First-principles data

BaCu2O2 (No. 141) | rigid-ion Morse (force field) (remark: doubtful: it relaxed to a cell whose proportions differ from the given one's by over 8%) | unit cell volume (Z = 4): 320.9 Å³ | volume per atom: 16.04 Å³
Fe12H2O23Si2 (No. 5) | r2SCAN+U+rVV10 | conventional cell volume (Z = 2): 829.1 Å³ | volume per atom: 10.63 Å³
Al2CuRhTi2 (No. 187) | r2SCAN | conventional cell volume (Z = 1): 87.67 Å³
GeO4Ti (No. 65) | SevenNet-0 (machine-learned potential) | cell volume (12 atoms): 123.0 Å³